Simulation summary

DFT-r2SCAN run on Nb2WCr [P4/mmm] finished: intensity reflection coefficient at 450 nm = 58 %, intensity reflection coefficient at 550 nm = 57 %, intensity reflection coefficient at 633 nm = 57 %, intensity reflection coefficient at 650 nm = 57 %
r2SCAN+rVV10 run on BaCuBi3 [Pmn2_1] finished: intensity reflection coefficient at 450 nm = 51 %, intensity reflection coefficient at 550 nm = 56 %, intensity reflection coefficient at 633 nm = 60 %, intensity reflection coefficient at 650 nm = 60 %
DFT-r2SCAN run on Ir3ZnGa2 [P4/mmm] finished: intensity reflection coefficient at 450 nm = 45 %, intensity reflection coefficient at 550 nm = 46 %, intensity reflection coefficient at 633 nm = 46 %, intensity reflection coefficient at 650 nm = 47 %
DFT-r2SCAN run on BaSrZn2 [P4/mmm] finished: intensity reflection coefficient at 450 nm = 65 %, intensity reflection coefficient at 550 nm = 62 %, intensity reflection coefficient at 633 nm = 61 %, intensity reflection coefficient at 650 nm = 61 %
DFT-r2SCAN run on GaZr4S8 [F-43m] finished: intensity reflection coefficient at 450 nm = 35 %, intensity reflection coefficient at 550 nm = 19 %, intensity reflection coefficient at 633 nm = 12 %, intensity reflection coefficient at 650 nm = 10 %